[DFT-r2SCAN] CaLaCu4 (Immm): wavelength at the reflectance minimum = 530 nm, minimum reflectance of the dip = 47 %